Calculated properties

Crystal; Space group; Functional; Result
tetragonal VTa2Si2; P4/mbm, tetragonal; MACE-MPA-0 (machine-learned potential); "volume of the unit cell (10 atoms) 146.2 Å³; volume per atom 14.62 Å³"
monoclinic Au4Cu2LiZn2; C2/m, monoclinic; vdW-DF3-opt1; "volume of the unit cell 263.9 Å³; number of atoms in the cell 18"
K2In2BiSb; Cm; r²SCAN+rVV10; "volume of the unit cell 401.6 Å³; number of atoms in the cell 12"
rhombohedral EuCO3; R3m, rhombohedral; PBE; "volume of the unit cell (hexagonal axes) 198.2 Å³; number of formula units Z 3; volume per atom 13.21 Å³"